Computed values

* Al8Ge in I4/mmm: r²SCAN (remark: metallic, and in good metals electrons carry most of the heat) K/G 2.83, longitudinal acoustic velocity 6.28 km/s, transverse acoustic velocity 3.08 km/s, Debye-averaged speed of sound 3.46 km/s, Θ_D 408 K, minimum lattice thermal conductivity 1.1 W m⁻¹ K⁻¹
* PdPtZnAl in F-43m: r²SCAN (remark: metallic, and in good metals electrons carry most of the heat) K/G 5.94, longitudinal acoustic velocity 4.41 km/s, transverse acoustic velocity 1.64 km/s, Debye-averaged speed of sound 1.86 km/s, Θ_D 229 K, minimum lattice thermal conductivity 0.73 W m⁻¹ K⁻¹
* Sr7Os4O19 in C2/m: r²SCAN K/G 2.11, longitudinal acoustic velocity 5.09 km/s, transverse acoustic velocity 2.74 km/s, Debye-averaged speed of sound 3.06 km/s, Θ_D 388 K, minimum lattice thermal conductivity 1.1 W m⁻¹ K⁻¹
* KNdSiS4 in P2_1: r2SCAN+rVV10 K/G 1.69, longitudinal acoustic velocity 3.91 km/s, transverse acoustic velocity 2.25 km/s, Debye-averaged speed of sound 2.49 km/s, Θ_D 254 K, minimum lattice thermal conductivity 0.55 W m⁻¹ K⁻¹
* Sr2FeGe2O7 in P2_12_12: r2SCAN+U K/G 2.77, longitudinal acoustic velocity 5.14 km/s, transverse acoustic velocity 2.54 km/s, Debye-averaged speed of sound 2.85 km/s, Θ_D 343 K, minimum lattice thermal conductivity 0.93 W m⁻¹ K⁻¹
* Hf4RuRh3 in I4/mmm: r²SCAN (remark: metallic, and in good metals electrons carry most of the heat) K/G 3.74, longitudinal acoustic velocity 4.37 km/s, transverse acoustic velocity 1.94 km/s, Debye-averaged speed of sound 2.19 km/s, Θ_D 253 K, minimum lattice thermal conductivity 0.69 W m⁻¹ K⁻¹
* C6H16F2N2O6SU in P-1: r2SCAN+rVV10 K/G 2.63, longitudinal acoustic velocity 3.93 km/s, transverse acoustic velocity 1.98 km/s, Debye-averaged speed of sound 2.22 km/s, Θ_D 317 K, minimum lattice thermal conductivity 1.0 W m⁻¹ K⁻¹
* GdZrSb in I4/mmm: r2SCAN+rVV10 (remark: metallic, and in good metals electrons carry most of the heat) K/G 2.04, longitudinal acoustic velocity 4.19 km/s, transverse acoustic velocity 2.28 km/s, Debye-averaged speed of sound 2.54 km/s, Θ_D 257 K, minimum lattice thermal conductivity 0.56 W m⁻¹ K⁻¹
* AgCrHfSe4 in Imma: r²SCAN K/G 3.14, longitudinal acoustic velocity 3.86 km/s, transverse acoustic velocity 1.83 km/s, Debye-averaged speed of sound 2.06 km/s, Θ_D 213 K, minimum lattice thermal conductivity 0.51 W m⁻¹ K⁻¹
* Hf2MnSi2 in C2/m: r²SCAN (remark: metallic, and in good metals electrons carry most of the heat) K/G 1.47, longitudinal acoustic velocity 5.28 km/s, transverse acoustic velocity 3.15 km/s, Debye-averaged speed of sound 3.49 km/s, Θ_D 411 K, minimum lattice thermal conductivity 1.0 W m⁻¹ K⁻¹
* PdAu2F6 in P-1: r2SCAN+rVV10 K/G 3.05, longitudinal acoustic velocity 3.00 km/s, transverse acoustic velocity 1.43 km/s, Debye-averaged speed of sound 1.61 km/s, Θ_D 199 K, minimum lattice thermal conductivity 0.56 W m⁻¹ K⁻¹
* Nb6FeSn in Pm-3: r²SCAN (remark: metallic, and in good metals electrons carry most of the heat) K/G 2.25, longitudinal acoustic velocity 5.62 km/s, transverse acoustic velocity 2.97 km/s, Debye-averaged speed of sound 3.32 km/s, Θ_D 379 K, minimum lattice thermal conductivity 0.95 W m⁻¹ K⁻¹
* La3MgAlS7 in P6_3: r²SCAN K/G 1.91, longitudinal acoustic velocity 4.93 km/s, transverse acoustic velocity 2.74 km/s, Debye-averaged speed of sound 3.05 km/s, Θ_D 318 K, minimum lattice thermal conductivity 0.71 W m⁻¹ K⁻¹
* CoSbAs in P2_1/c: r²SCAN K/G 1.36, longitudinal acoustic velocity 5.51 km/s, transverse acoustic velocity 3.36 km/s, Debye-averaged speed of sound 3.71 km/s, Θ_D 425 K, minimum lattice thermal conductivity 1.0 W m⁻¹ K⁻¹
* LiTi3Se6 in P-3m1: r2SCAN+rVV10 (remark: metallic, and in good metals electrons carry most of the heat) K/G 1.36, longitudinal acoustic velocity 3.91 km/s, transverse acoustic velocity 2.39 km/s, Debye-averaged speed of sound 2.63 km/s, Θ_D 286 K, minimum lattice thermal conductivity 0.64 W m⁻¹ K⁻¹
* La3Sn4 in Cmcm: r²SCAN (remark: metallic, and in good metals electrons carry most of the heat) K/G 1.71, longitudinal acoustic velocity 3.87 km/s, transverse acoustic velocity 2.22 km/s, Debye-averaged speed of sound 2.46 km/s, Θ_D 232 K, minimum lattice thermal conductivity 0.46 W m⁻¹ K⁻¹
* Nb3PdCu in I4mm: r²SCAN (remark: metallic, and in good metals electrons carry most of the heat) K/G 2.79, longitudinal acoustic velocity 5.42 km/s, transverse acoustic velocity 2.67 km/s, Debye-averaged speed of sound 3.00 km/s, Θ_D 353 K, minimum lattice thermal conductivity 0.94 W m⁻¹ K⁻¹
* Ge2S5 in P-1: r2SCAN+rVV10 K/G 1.54, longitudinal acoustic velocity 2.76 km/s, transverse acoustic velocity 1.63 km/s, Debye-averaged speed of sound 1.81 km/s, Θ_D 184 K, minimum lattice thermal conductivity 0.39 W m⁻¹ K⁻¹
* CsKTe5 in Cm: r2SCAN+rVV10 K/G 2.04, longitudinal acoustic velocity 2.43 km/s, transverse acoustic velocity 1.33 km/s, Debye-averaged speed of sound 1.48 km/s, Θ_D 129 K, minimum lattice thermal conductivity 0.24 W m⁻¹ K⁻¹
* Sr2La2CuTi3O12 in P4/mmm: r²SCAN K/G 1.96, longitudinal acoustic velocity 6.36 km/s, transverse acoustic velocity 3.50 km/s, Debye-averaged speed of sound 3.90 km/s, Θ_D 499 K, minimum lattice thermal conductivity 1.4 W m⁻¹ K⁻¹
* MgCdS2 in Pmn21: r²SCAN K/G 2.74, longitudinal acoustic velocity 4.60 km/s, transverse acoustic velocity 2.28 km/s, Debye-averaged speed of sound 2.56 km/s, Θ_D 272 K, minimum lattice thermal conductivity 0.65 W m⁻¹ K⁻¹
* Y2HfAg in P4/mmm: r²SCAN (remark: metallic, and in good metals electrons carry most of the heat) K/G 2.05, longitudinal acoustic velocity 3.84 km/s, transverse acoustic velocity 2.09 km/s, Debye-averaged speed of sound 2.33 km/s, Θ_D 236 K, minimum lattice thermal conductivity 0.52 W m⁻¹ K⁻¹
* Sr2IrBiN in P4/mmm: r2SCAN+rVV10 (remark: metallic, and in good metals electrons carry most of the heat) K/G 2.41, longitudinal acoustic velocity 3.67 km/s, transverse acoustic velocity 1.90 km/s, Debye-averaged speed of sound 2.12 km/s, Θ_D 218 K, minimum lattice thermal conductivity 0.49 W m⁻¹ K⁻¹
* Y2CoAuAl4 in Amm2: r²SCAN (remark: metallic, and in good metals electrons carry most of the heat) K/G 1.64, longitudinal acoustic velocity 5.37 km/s, transverse acoustic velocity 3.11 km/s, Debye-averaged speed of sound 3.45 km/s, Θ_D 387 K, minimum lattice thermal conductivity 0.91 W m⁻¹ K⁻¹